Simulation summary

Calculations on NpO2F2 (space group R-3m) with HSE06+D3(BJ) yield a calculated band gap of 3.45 eV.
Calculations on tetragonal indium bismuthide (InBi) (space group P4/mmm, No. 123) (under 1 GPa) with HSE06 yield a calculated band gap of 0.00 eV.
Calculations on rhombohedral ZnRh3Ca2 (space group R-3m, No. 166) with AM05+SOC yield a calculated band gap of 0.00 eV.
With HSE06, we obtain for orthorhombic Mg2AsSb3 (space group Cmc21, No. 36) a calculated band gap of 0.40 eV.
With HSE06+D3, we obtain for triclinic C18H10S4 (space group P-1, No. 2) (under 6 GPa) a calculated band gap of 1.19 eV.
With HSE06, we obtain for Cs2PdH6 (space group Fm-3m) a calculated band gap of 4.39 eV.
With HSEsol, we obtain for monoclinic TiZnCuCsSe4 (space group Pc, No. 7) a calculated band gap of 2.66 eV.
With HSE06, we obtain for Cu2Ag (space group Cmcm) (on the lattice of Cu2In) a calculated band gap of 0.00 eV.
With r2SCAN+rVV10, we obtain for orthorhombic HfTeS (space group Aem2, No. 39) a calculated band gap of 0.00 eV.
Calculations on orthorhombic Bi3SiS6 (space group Cmc21, No. 36) with HSE06 yield a calculated band gap of 0.00 eV.
Calculations on Th3ZrC4 (space group R-3m) with HSE06 yield a calculated band gap of 0.00 eV.
With r2SCAN+rVV10, we obtain for tetragonal InMgAg2Te4 (space group I-4, No. 82) a calculated band gap of 0.00 eV.
With LDA, we obtain for CaZrSb2 (space group Cm) a calculated band gap of 0.00 eV.
With HSE06+D3(BJ), we obtain for triclinic C6H6N2O2Se (space group P-1, No. 2) a calculated band gap of 3.40 eV.
Calculations on trigonal TiSi2C3 (space group P3m1, No. 156) (under 15 GPa) with evGW0@r2SCAN yield a calculated band gap of 1.74 eV.
Calculations on rhombohedral RhAgNa2Cl6 (space group R3, No. 146) with optB88-vdW yield a calculated band gap of 1.86 eV.